Simulation summary

* CH7P7Se4 (No. 7): r²SCAN+D3(BJ) unit cell volume 703.7 Å³, number of formula units Z 2
* Gd2NbO8Ta (No. 3): DFT (r2SCAN) unit cell volume 151.5 Å³, number of atoms in the cell 12, volume per atom 12.62 Å³
* cubic perovskite CdF3Rb: r²SCAN+D3(BJ) unit cell volume (5 atoms) 85.24 Å³
* ζ-Nb2O5: DFT (r2SCAN) unit cell volume 337.8 Å³, number of formula units Z 4